DFT (r2SCAN) gives Ga solute in Ir at 400 K a free energy of segregation to grain boundaries of -0.530 eV, a segregation energy at the deepest site of -0.813 eV and a volume added per dissolved atom of -0.051 Å³.

DFT (r2SCAN) predicts that Pd solute in Cu at 600 K has a free energy of segregation to grain boundaries of -0.188 eV, a segregation energy at the deepest site of -0.374 eV and a volume added per dissolved atom of 4.03 Å³.

DFT (r2SCAN) gives Ag solute in Al at 650 K a free energy of segregation to grain boundaries of -0.217 eV, a segregation energy at the deepest site of -0.273 eV and a volume added per dissolved atom of 1.89 Å³.

DFT (r2SCAN) predicts that Au solute in Ti at 850 K has a free energy of segregation to grain boundaries of -0.344 eV, a segregation energy at the deepest site of -0.356 eV and a volume added per dissolved atom of -1.833 Å³.